First-principles data

With r²SCAN, we obtain for AgAlGeO4 in I-4 a bulk modulus K of 78 GPa.

Calculations on CaIn2Ga in P4/mmm with r²SCAN yield a bulk modulus K of 45 GPa.

Calculations on LaCo2GeN in Cmcm with r²SCAN yield a bulk modulus K of 128 GPa.

With HSE, we obtain for CdScPS in R3m a bulk modulus K of 63 GPa.

Calculations on BaV6O11 in P63/mmc with r2SCAN+U, Reuss's bound at 300 K yield a bulk modulus K of 180 GPa.

Calculations on Ba5Bi2O10 in Cc with r²SCAN yield a bulk modulus K of 58 GPa.

Calculations on Ca4SbBr5 in C2/m with r2SCAN+rVV10 yield a bulk modulus K of 23 GPa.

With r2SCAN+rVV10, we obtain for Nb3TeI7 in P3m1 a bulk modulus K of 28 GPa.

Calculations on Ag2MgGeO4 in P2/m with r²SCAN yield a bulk modulus K of 144 GPa.

Calculations on DyAsS in Pnma with r²SCAN yield a bulk modulus K of 91 GPa.

Calculations on VPd5Au4 in P4/mmm with r²SCAN yield a bulk modulus K of 169 GPa.

Calculations on Ta3Nb2Ir in Cmmm with r²SCAN yield a bulk modulus K of 225 GPa.